We ran r²SCAN with HSE06 band edges on a Pr atom occupying a Cs lattice site in orthorhombic CsOH·2H₂O (Pca2₁) (site 4a at 0.08 0.06 0, in the growth that favours it most) (remark: further charges may be stable) and found that its formation energy with Fermi level at valence band top (charge +2) is -4.08 eV, its formation energy with Fermi level at valence band top (charge +1) is 1.47 eV and its formation energy with Fermi level at valence band top (charge 0) is 6.79 eV.
We ran r²SCAN+rVV10 with HSE06 band edges on a Br atom occupying a S lattice site in monoclinic bismuth disulfide (BiS₂) (C2/m) (site 4i at 0.16 0 0.84, in the growth that favours it most) and found that its formation energy with Fermi level at valence band top (charge +1) is -0.02 eV, its formation energy with Fermi level at valence band top (charge 0) is 1.62 eV and its formation energy with Fermi level at valence band top (charge -1) is 2.52 eV.
We ran r²SCAN with HSE06 band edges on Y on Zr's site in Y4Zr3O12 (P-1) (site 2i at 0.15 0.6 0.33, in the growth that favours it most) and found that its formation energy with Fermi level at valence band top (charge +1) is 0.81 eV, its formation energy with Fermi level at valence band top (charge 0) is 1.39 eV and its formation energy with Fermi level at valence band top (charge -1) is 2.40 eV.
We ran r²SCAN+rVV10 with HSE06 band edges on interstitial H in BiSb7Te12 (C2/m) (in the growth that favours it most) and found that its formation energy with Fermi level at valence band top (charge +1) is 1.51 eV and its formation energy with Fermi level at valence band top (charge -1) is 2.20 eV.